Crystal, Symmetry, System, Theory, Result
Cu2Br13, P-1, -, r²SCAN+rVV10, energy above the convex hull 71 meV/atom; cohesive energy per atom 1.93 eV atom⁻¹; density 4.22 g/cm³
TaPt2S4Te2, "C2/m, No. 12", +1.5% biaxial strain in the (001) plane, r2SCAN meta-GGA, mean atomic volume 24.1 Å³/atom
LiAlCl4, "P2_1/c, No. 14", electrons as charge carriers, r²SCAN+SOC, thermopower at 300 K for a doping level of 1e+18 cm⁻³ -403 μV K⁻¹; thermopower at 300 K for a doping level of 1e+19 cm⁻³ -212 μV K⁻¹; thermopower at 300 K for a doping level of 1e+20 cm⁻³ -69 μV K⁻¹
VRhPt2, P4/mmm, -, r2SCAN meta-GGA, unscreened free-carrier plasma energy ħω_p 5.28 eV; lowest principal unscreened plasma frequency 5.00 eV; αs (opaque sample) 33 %; visible light transmittance of a 10 nm film 9 %; hyperbolic bandwidth 0.00 eV; mean imaginary dielectric constant ε₂ due to interband transitions at wavelengths of 800 to 2500 nm 48
ferroelectric orthorhombic ZrO2, -, "As_Zr, in the growth that favours it most", r²SCAN with HSE06 band edges, formation energy for EF in the middle of the band gap 1.17 eV
TiNbCuZnGa4, "P4/mmm, No. 123", (112) surface plane, r2SCAN meta-GGA, surface formation energy 1.44 J m⁻²
CaZn4Se4Te, "Imm2, No. 44", -, PET-MAD-S 1.6 (machine-learned potential), mean atomic volume 26.1 Å³/atom
TiRh7, "Fm-3m, No. 225", -, r2SCAN meta-GGA, mean atomic volume 13.8 Å³/atom
Sn2WO7, P21/c, -, r²SCAN+rVV10, density 7.49 g/cm³; energy above the convex hull of competing phases 67 meV/atom; cohesive energy per atom 5.56 eV atom⁻¹
Ni6GeTe2, "I4mm, No. 107", -, r2SCAN meta-GGA, net spin moment with SOC 0.59 μB per formula unit
Bi2Si2O7, "C2/m, No. 12", "Pb_Bi, in the growth that favours it most", r²SCAN with HSE06 band edges, charge-state 0 formation energy (EF at the VB maximum) 0.71 eV; charge-state -1 formation energy (EF at the VB maximum) 1.66 eV
Pd5ZnAl6, "P2/m, No. 10", -, r2SCAN meta-GGA, average partial charge on palladium by Bader partitioning -1.94 e; average partial charge on zinc by Bader partitioning -0.64 e; average partial charge on aluminum by Bader partitioning 1.72 e
Mg2ZrIr, "F-43m, No. 216", -, r2SCAN meta-GGA, DOS at the Fermi level 1.30 per eV per atom
RbNaAuSb, "Ama2, No. 40", -, DFT (PBEsol), min. optical phonon freq. at Γ (imag. as negative) 32.74 1/cm
Ca2AgAl7, "P4mm, No. 99", -, PET-OMAD-S (machine-learned potential), min. optical phonon freq. at Γ (imag. as negative) 79.82 1/cm
Nb1.75Mo0.25O5, "C2/c, No. 15", random-alloy phase, HSE06 hybrid DFT, computed bandgap 1.87 eV